{"formula": "Co₂Fe₅", "sg": "C2/m", "xc": "DFT-r2SCAN", "remark": "metallic, and in good metals electrons carry most of the heat", "B/G ratio": 1.94, "longitudinal wave speed cL [km/s]": 6.28, "transverse elastic wave velocity vt [km/s]": 3.47, "vm [km/s]": 3.87, "Debye temperature θD [K]": 510, "minimum phonon thermal conductivity [W/m·K]": 1.4}